Simulation summary

SrZnSi (P-6m2) by r²SCAN → wavelength (dip in reflectance) 460 nm, reflectance (dip in reflectance) 25 %
LiIn2S3Br (Ima2) by r²SCAN+rVV10 → energy of formation -1.04 eV per atom
Ta3Pd2 (I4/mmm), -1% biaxial strain in the (001) plane by GGA-PBEsol (remark: without LO-TO splitting) → top optical phonon 191 cm⁻¹
RhGeTe (Pbca), As on Te's site by r²SCAN with HSE06 band edges → transition level above valence band (0/-1) 0.01 eV, transition level below conduction band (0/-1) 0.65 eV
Ta2MoB2 (P4/mbm) by r²SCAN → shear modulus 217 GPa, Young's modulus 522 GPa, Poisson ratio 0.20, density 13.1 g/cm³, hydrostatic bulk modulus 294 GPa, universal anisotropy index 0.05
NiIrSe4 (P2/m) by r²SCAN+rVV10 → colour CIELAB (L*) 79, colour CIELAB (a*) -2, colour CIELAB (b*) 13, colour CIELAB (C*) 13
Ta5Mo4 (P-3m1) by r²SCAN → states at the Fermi level per eV per atom of its element (Ta 5d) 0.61, states at the Fermi level per eV per atom of its element (Mo 4d) 0.72
CrV2MoN4 (P3m1) by GGA-PBEsol (remark: without LO-TO splitting) → top optical phonon 680 cm⁻¹